Calculated properties

[GGA-PBEsol] CaTi₂O₄ [Cmcm]: volume of the unit cell (28 atoms) = 294.2 Å³, volume per atom = 10.51 Å³
[GGA-PBE] In₂PCl [R-3m]: volume of the unit cell (hexagonal axes) = 308.8 Å³, number of atoms in the cell = 12